DFT results

ScTaO4 (P-4m2)
functional: GGA-PBE
unit-cell volume (6 atoms): 64.64 Å³

orthorhombic K2LiAlP2 (Ibam, orthorhombic)
functional: PET-OMAD-S (machine-learned potential)
cell volume V (24 atoms): 539.6 Å³

tetragonal Sc2PBr3 (P4/mmm, tetragonal)
functional: PET-MAD-S 1.6 (machine-learned potential)
volume of the unit cell (6 atoms): 153.5 Å³

monoclinic CaCeAc2P4 (P2/m, monoclinic)
functional: r2SCAN+rVV10
unit-cell volume (Z = 1): 221.5 Å³

trigonal Ga4Te2SeS (P3m1, trigonal)
functional: MACE-MPA-0+D3(BJ) (machine-learned potential)
cell volume V: 210.9 Å³
number of atoms in the cell: 8

BaCu2TiS4 (P21/c)
functional: r2SCAN+rVV10
unit-cell volume: 693.4 Å³
number of atoms in the cell: 32
volume per atom: 21.67 Å³

SnGe7Si4 (P1)
functional: GFN1-xTB (tight binding)
cell volume: 287.4 Å³
number of atoms in the cell: 12

MnGaGe (P4/nmm)
functional: r²SCAN
cell volume V (6 atoms): 97.32 Å³

rhombohedral La2YAlO6 (R-3, rhombohedral)
functional: r²SCAN
volume of the unit cell (hexagonal axes, 30 atoms): 391.2 Å³

orthorhombic Y3Sn7 (Cmmm, orthorhombic)
functional: SevenNet-0 (machine-learned potential)
cell volume V: 530.1 Å³
number of formula units Z: 2

Sr2SiO4 (P21/m)
functional: r²SCAN
volume of the unit cell: 207.3 Å³
number of formula units Z: 2
volume per atom: 14.80 Å³

AgZnGaS3 (I-42d)
functional: HSE06+D3
cell volume (48 atoms): 973.0 Å³
volume per atom: 20.27 Å³